Computed values

HSEsol predicts that Cu16InPSe24Sn8Te7Zn7 (space group No. 8) has a net moment per formula unit of 0.00 μB.
r²SCAN predicts that ThCr2Si2-type As2BaCo2 has a net moment of 0.00 μB/formula unit.
LDA gives CeClMoO4 (space group No. 7) a magnetic moment of 0.54 μB/formula unit.
SOGGA gives the Co-Ni-Pt compound Co8NiPt2 (space group No. 8) (remark: another spin order may be lower) a net moment per formula unit of 15.15 μB.
r²SCAN gives B2Ru5SiZr2 (space group No. 127) a magnetic moment per formula unit of 0.00 μB.
rev-vdW-DF2 predicts that Cl3I (space group No. 2) has a magnetic moment per formula unit of 0.00 μB.
GGA-PBEsol predicts that VSnS4 (space group P21/c) (remark: another spin order may be lower) has a net magnetic moment of 1.12 μB/formula unit.
PBE+U gives BaNiV2O7 (space group Pmmn) (remark: another spin order may be lower) a total magnetic moment per formula unit of 2.77 μB.
r²SCAN predicts that lithium calcium silicide (Li2CaSi2) (space group No. 139) has a total spin moment per formula unit of 0.00 μB.
r²SCAN predicts that wurtzite-stannite Cu2GeMnSe4 has a total spin moment of 0.00 μB/formula unit.
r2SCAN0 gives Cu2GeO6Sn (space group No. 146) (remark: another spin order may be lower) a net magnetic moment of 2.0 μB per formula unit.
r²SCAN predicts that tantalum tungsten carbide (Ta2W5C2) (space group No. 139) has a total magnetic moment of 0.00 μB/formula unit.